## orthorhombic Ge5Si7 in #25
PBEsol results
volume of the unit cell (12 atoms): 254.5 Å³